Computed values

Calculations on Mg2O12Si5 (No. 51) with r²SCAN yield a volume of the conventional unit cell of 553.7 Å³ and a number of formula units Z of 2.
With GGA-PBEsol, we obtain for Mg2PtSn (No. 36) a unit cell volume of 316.8 Å³ and a number of atoms in the cell of 16.